TiCoNi2 [I4/mmm]; r²SCAN; field gradient Vzz (Ti) -0.72 ×10²¹ V/m²; field gradient's asymmetry (Ti) 0.00; quadrupole coupling size (Ti) 4.28 MHz; highest NQR line (Ti) 0.918 MHz; field gradient Vzz (Co) -6.78 ×10²¹ V/m²; field gradient's asymmetry (Co) 0.00